DFT results

Experiment gives YN (fcc, Fm-3m) a formation enthalpy of -71.5 kcal/mol (298 K). Within AM05, YN (P63/mmc) is found to have an E_form of -1.64 eV per atom.